{"compound": "In5MgTe8", "space_group": "C2, monoclinic", "method": "r²SCAN+rVV10", "Poisson's ratio ν": 0.35, "ρ_calc [g cm⁻³]": 5.34, "hydrostatic bulk modulus [GPa]": 19.1, "A_U": 1.0}